First-principles data

A neutral Al vacancy in CaAl2O(BO3)2 in R-3c (Al-rich) was studied in r²SCAN, where its formation energy before geometry optimization equals 14.17 eV and its change in net magnetic moment equals 1 μB.
Experiment gives bulk IrP2 (arsenopyrite, P21/c) an optical gap of 1.1 eV (single crystal, 295 K, contains 0.24 wt% Sn and 0.006 wt% Cu, optical absorption). Within GGA-PBEsol, the (010) surface of IrP2 in P21/c (11.6 Å film) (remark: doubtful: the gap is so narrow that the bands may be crossed or inverted) is found to have a calculated bandgap of 0.06 eV.
Holes in KLuS2 in R-3m was studied in HSE06+SOC, where its Seebeck coefficient at 900 K and a carrier concentration of 1e+18 cm⁻³ equals 681 μV K⁻¹, its Seebeck coefficient at 900 K and a carrier concentration of 1e+19 cm⁻³ equals 483 μV K⁻¹, its Seebeck coefficient at 900 K and a carrier concentration of 1e+20 cm⁻³ equals 291 μV K⁻¹ and its Seebeck coefficient at 900 K and a carrier concentration of 1e+21 cm⁻³ equals 129 μV K⁻¹.
Pm-3m MgPd(111) on P-3m1 Pd3P2S8(0001) was studied in r2SCAN+rVV10, where its minimum distance across the interface d_min equals 2.39 Å and its potential step due to the interface dipole equals -0.51 eV.